DFT-r2SCAN run on rock-salt CNb in Fm-3m finished: volume of the unit cell = 90.00 Å³, number of formula units Z = 4
TM run on Au3PdSc2 in P4mm finished: conventional cell volume = 106.1 Å³, number of formula units Z = 1, volume per atom = 17.68 Å³